Calculated properties

r²SCAN gives RbCrO2 (space group R-3m) a conventional cell volume (hexagonal axes) of 155.9 Å³, a number of atoms in the cell of 12 and a volume per atom of 12.99 Å³.

r²SCAN gives Ir24Ge2O3 (space group P-1) a unit cell volume (Z = 2) of 834.6 Å³.